Computed values

trigonal K3Sb3O8 (space group P-3m1, trigonal) was studied in r2SCAN, where its E_f equals -1.52 eV per atom.